Task: estimate the r²SCAN result for TiCu2P2 (P-3m1).
Answer: magnetic moment 0.00 μB/formula unit